Q: What does r2SCAN meta-GGA give for RuMgY (P-62m, no. 189)?
A: The distance to the convex hull is 55 meV atom⁻¹, the atomization energy per atom is 4.24 eV per atom, the electronic DOS g(EF) is 0.59 per eV per atom, the unrenormalized Sommerfeld coefficient γ0 is 4.17 mJ/(mol K²) and the mass per unit volume is 5.85 g/cc.

Task: estimate the r²SCAN+rVV10 result for CrNiSe4 (C2/m, no. 12).
Answer: distance to the convex hull 51 meV atom⁻¹, atomization energy per atom 3.71 eV per atom, electronic DOS g(EF) 0.38 per eV per atom, unrenormalized Sommerfeld coefficient γ0 5.40 mJ/(mol K²) and mass per unit volume 6.04 g/cc

Q: What does r2SCAN meta-GGA give for Mg5Y4La (P4/mmm, no. 123)?
A: The distance to the convex hull is 5 meV atom⁻¹, the atomization energy per atom is 3.01 eV per atom, the electronic DOS g(EF) is 1.05 per eV per atom, the unrenormalized Sommerfeld coefficient γ0 is 24.7 mJ/(mol K²) and the mass per unit volume is 3.59 g/cc.

Task: estimate the r2SCAN meta-GGA result for Al3Fe4Mn (P4/mmm, no. 123).
Answer: distance to the convex hull 107 meV atom⁻¹, atomization energy per atom 4.23 eV per atom, electronic DOS g(EF) 0.46 per eV per atom, unrenormalized Sommerfeld coefficient γ0 8.56 mJ/(mol K²) and mass per unit volume 5.82 g/cc

Q: What does r2SCAN meta-GGA give for InCu4 (I4/m, no. 87)?
A: The distance to the convex hull is 40 meV atom⁻¹, the atomization energy per atom is 3.58 eV per atom, the electronic DOS g(EF) is 0.29 per eV per atom, the unrenormalized Sommerfeld coefficient γ0 is 3.45 mJ/(mol K²) and the mass per unit volume is 9.17 g/cc.

Task: estimate the r2SCAN meta-GGA result for Cr13Mn2S20 (P-1, no. 2).
Answer: distance to the convex hull 16 meV atom⁻¹, atomization energy per atom 4.21 eV per atom, electronic DOS g(EF) 0.12 per eV per atom, unrenormalized Sommerfeld coefficient γ0 9.8 mJ/(mol K²) and mass per unit volume 3.97 g/cc

Task: estimate the r2SCAN meta-GGA result for IrCoZr3 (C2/m, no. 12).
Answer: distance to the convex hull 147 meV atom⁻¹, atomization energy per atom 6.22 eV per atom, electronic DOS g(EF) 0.86 per eV per atom, unrenormalized Sommerfeld coefficient γ0 10.15 mJ/(mol K²), mass per unit volume 9.26 g/cc and DFT+SOC formation energy -0.441 eV per atom

Task: estimate the r2SCAN meta-GGA result for InNi4Y (F-43m, no. 216).
Answer: distance to the convex hull 0.0 meV atom⁻¹, atomization energy per atom 4.55 eV per atom, electronic DOS g(EF) 0.68 per eV per atom, unrenormalized Sommerfeld coefficient γ0 9.66 mJ/(mol K²) and mass per unit volume 8.53 g/cc

Q: What does r2SCAN meta-GGA give for TaNi4Zn5 (P4/mmm)?
A: The distance to the convex hull is 57 meV atom⁻¹, the atomization energy per atom is 3.58 eV per atom, the electronic DOS g(EF) is 0.49 per eV per atom, the unrenormalized Sommerfeld coefficient γ0 is 11.6 mJ/(mol K²), the mass per unit volume is 9.95 g/cc and the DFT+SOC formation energy is -0.191 eV per atom.

Q: What does r2SCAN meta-GGA give for Am3Ba4O10 (I4/mmm, no. 139)?
A: The distance to the convex hull is 21 meV atom⁻¹, the atomization energy per atom is 5.58 eV per atom, the electronic DOS g(EF) is 0.28 per eV per atom, the unrenormalized Sommerfeld coefficient γ0 is 11.1 mJ/(mol K²), the mass per unit volume is 8.00 g/cc and the DFT+SOC formation energy is -3.096 eV per atom.

Q: What does r2SCAN meta-GGA give for AlZn (R-3m, no. 166)?
A: The distance to the convex hull is 30 meV atom⁻¹, the atomization energy per atom is 2.50 eV per atom, the electronic DOS g(EF) is 0.29 per eV per atom, the unrenormalized Sommerfeld coefficient γ0 is 1.34 mJ/(mol K²) and the mass per unit volume is 5.02 g/cc.

Q: What does r2SCAN meta-GGA give for ZnCuPdHf (F-43m, no. 216)?
A: The distance to the convex hull is 56 meV atom⁻¹, the atomization energy per atom is 4.37 eV per atom, the electronic DOS g(EF) is 0.56 per eV per atom, the unrenormalized Sommerfeld coefficient γ0 is 5.28 mJ/(mol K²), the mass per unit volume is 11.22 g/cc and the DFT+SOC formation energy is -0.412 eV per atom.